DFT results

Within DFT (r2SCAN), HfNi₄Al₃ (P4/mmm) is found to have an ε2 at 0.5 eV excluding the intraband (Drude) term of 40, an ε2 at 0.75 eV excluding the intraband (Drude) term of 28, an ε2 at 1 eV excluding the intraband (Drude) term of 25, an ε2 at 1.25 eV excluding the intraband (Drude) term of 26, an ε2 at 1.5 eV excluding the intraband (Drude) term of 14 and an ε2 at 2 eV excluding the intraband (Drude) term of 11.
Within DFT (r2SCAN), Ca3Mg2Ga4 (C2/m) is found to have an ε2 at 0.5 eV excluding the intraband (Drude) term of 49, an ε2 at 0.75 eV excluding the intraband (Drude) term of 34, an ε2 at 1 eV excluding the intraband (Drude) term of 30, an ε2 at 1.25 eV excluding the intraband (Drude) term of 26, an ε2 at 1.5 eV excluding the intraband (Drude) term of 22 and an ε2 at 2 eV excluding the intraband (Drude) term of 21.
SrAgZnSi₂ (I-4m2) was studied in DFT (r2SCAN), where its ε2 at 3 eV excluding the intraband (Drude) term equals 17 and its ε2 at 5 eV excluding the intraband (Drude) term equals 7.1.
Mg2Ag4ZnGa2 (C2/m) was studied in DFT (r2SCAN), where its ε2 at 0.5 eV excluding the intraband (Drude) term equals 176, its ε2 at 0.75 eV excluding the intraband (Drude) term equals 81, its ε2 at 1 eV excluding the intraband (Drude) term equals 58, its ε2 at 1.25 eV excluding the intraband (Drude) term equals 38, its ε2 at 1.5 eV excluding the intraband (Drude) term equals 24 and its ε2 at 2 eV excluding the intraband (Drude) term equals 15.